{"formula": "double perovskite WMgCa2O6", "xc": "hybrid DFT (HSE06)", "calculated band gap [eV]": 4.87}